Computed values

## As2 Fe6 Si1 (P-62m)
r2SCAN with spin-orbit coupling, self-consistent results
magnetic anisotropy constant K (r²SCAN, self-consistent): 0.64 MJ/m³
MAE per magnetic atom (r2SCAN, self-consistent): 0.075 meV

## TaMnAl (Imma)
r2SCAN with spin-orbit coupling, self-consistent results
magnetic anisotropy constant K (r²SCAN, self-consistent): 5.33 MJ/m³
MAE per magnetic atom (r2SCAN, self-consistent): 1.490 meV